Computed values

## CdAl4AsP3S [Pm]
r2SCAN results
strong optical absorption onset E_onset at 10 μm⁻¹: 3.523 eV
optical reflectivity at a wavelength of 589 nm: 24.34 %
589 nm refractive index: 2.948
imaginary part of the refractive index at 589 nm: 0.000
193 nm refractive index: 1.733
imaginary part of the refractive index at 193 nm: 2.629

## HgN4H8Cl2 [C2/m], on the lattice of ZnN4H8Cl2
PBEsol results
strong optical absorption onset E_onset at 10 μm⁻¹: 4.614 eV
optical reflectivity at a wavelength of 589 nm: 11.92 %
589 nm refractive index: 2.055
imaginary part of the refractive index at 589 nm: 0.000
193 nm refractive index: 1.940
imaginary part of the refractive index at 193 nm: 0.947

## SiCl4 [I-43m], at 1 GPa
r2SCAN+D3(BJ) results
strong optical absorption onset E_onset at 10 μm⁻¹: 6.894 eV
optical reflectivity at a wavelength of 589 nm: 6.688 %
589 nm refractive index: 1.698
imaginary part of the refractive index at 589 nm: 0.000
193 nm refractive index: 2.091
imaginary part of the refractive index at 193 nm: 0.002